Within r2SCAN meta-GGA, MnHfB4 (Cmmm) (wavelength: 633, thickness: 10) is found to have a C* of 5, a flat-surface solar absorptance of 45 %, a visible light transmittance of a film 10 nm thick of 28 %, a spectral width of the hyperbolic region of 0.00 eV and a 633 nm reflectivity contrast between light polarizations of 9 points.

Within r2SCAN meta-GGA, RuMg2Y2 (I4/mmm) (wavelength: 633, thickness: 10) is found to have a C* of 2, a flat-surface solar absorptance of 39 %, a daylight transmission through a film of thickness 10 nm of 24 % and a spectral width of the hyperbolic region of 0.00 eV.

Within DFT (PBEsol), MgCuAl2 (Cmcm) (wavelength: 532, thickness: 10) is found to have a C* of 6, a flat-surface solar absorptance of 28 %, a visible light transmittance of a film 10 nm thick of 10 %, a spectral width of the hyperbolic region of 0.00 eV and a 532 nm reflectivity contrast between light polarizations of 11 points.

Within DFT (PBEsol), ThYSe2 (R-3m) (wavelength: 633, thickness: 10) is found to have a C* of 15, a flat-surface solar absorptance of 37 %, a daylight transmission through a film of thickness 10 nm of 56 % and a spectral width of the hyperbolic region of 0.00 eV.

VS2 (P-3m1) (wavelength: 633, thickness: 200) was studied in DFT (PBEsol), where its C* equals 8, its flat-surface solar absorptance equals 54 %, its visible light transmittance of a film 200 nm thick equals 0.0 %, its spectral width of the hyperbolic region equals 0.00 eV and its 633 nm reflectivity contrast between light polarizations equals 20 points.

BeTaB (P-6m2) (wavelength: 633, thickness: 10) was studied in DFT (PBEsol), where its C* equals 1, its flat-surface solar absorptance equals 45 %, its daylight transmission through a film of thickness 10 nm equals 21 % and its spectral width of the hyperbolic region equals 0.00 eV.

OsMgSi (P4/nmm) (wavelength: 633, thickness: 10) was studied in r2SCAN meta-GGA, where its C* equals 12, its flat-surface solar absorptance equals 48 %, its daylight transmission through a film of thickness 10 nm equals 33 % and its spectral width of the hyperbolic region equals 0.23 eV.

Co2LaB2 (I4/mmm) (wavelength: 633, thickness: 10) was studied in r2SCAN meta-GGA, where its C* equals 7, its flat-surface solar absorptance equals 49 %, its visible light transmittance of a film 10 nm thick equals 30 %, its spectral width of the hyperbolic region equals 0.00 eV and its 633 nm reflectivity contrast between light polarizations equals 5 points.

PtMg (P4/mmm) (wavelength: 633, thickness: 10) was studied in r2SCAN meta-GGA, where its C* equals 2, its flat-surface solar absorptance equals 31 %, its daylight transmission through a film of thickness 10 nm equals 26 % and its spectral width of the hyperbolic region equals 0.00 eV.